Simulation summary

Compound & Symmetry & Theory & Wulff-averaged surface energy [J/m2] & Area fraction of the dominant facet family in the Wulff shape [%] & ECS flatness & Elongation of the equilibrium crystal shape & Wulff crystal sphericity & Energy of formation of a 5 nm nanocrystal [eV atom⁻¹] \\
\hline
InPt₄ & P4/m & DFT (r2SCAN) & 1.49 & 73 & 1 & 1.01 & 0.91 & -0.134 \\